[r²SCAN] chalcopyrite copper thiogallate: unit cell volume = 297.6 Å³, number of formula units Z = 4
[PBE+D3] trigonal SrBiSbO6 (space group No. 149): unit cell volume = 144.9 Å³, number of formula units Z = 1
[BEEF-vdW] monoclinic CaLaY2Te4 (space group No. 10): unit cell volume (Z = 1) = 253.6 Å³
[GGA-PBE] tetragonal Sr2TiRuO6 (space group No. 123): unit cell volume = 122.6 Å³, number of atoms in the cell = 10
[HSE06+D3] hexagonal BaSe2 (barium diselenide) (space group No. 194): unit cell volume = 225.9 Å³, number of atoms in the cell = 6
[SevenNet-l3i5 (machine-learned potential)] trigonal Hg3Mg5S7Se (space group No. 156): unit cell volume = 400.8 Å³, number of atoms in the cell = 16
[HSE06+D3] monoclinic HfZrS3Se (space group No. 6): unit cell volume = 142.4 Å³, number of formula units Z = 1, volume per atom = 23.73 Å³
[GGA-PBEsol] LiV2N3 (space group Cmcm): unit cell volume (Z = 4) = 236.6 Å³
[GGA-PBEsol] Fe4Si3Ge3 (space group C222): unit cell volume = 502.4 Å³, number of formula units Z = 4
[SevenNet-l3i5 (machine-learned potential)] tetragonal LaTaO4 (lanthanum orthotantalate) (space group No. 115): unit cell volume = 76.65 Å³, number of atoms in the cell = 6, volume per atom = 12.77 Å³
[r²SCAN] tetragonal La5SbBi4 (space group No. 87): unit cell volume = 731.2 Å³, number of formula units Z = 2, volume per atom = 36.56 Å³
[r²SCAN] tetragonal MgNi4As2 (space group No. 136): unit cell volume (Z = 2) = 186.1 Å³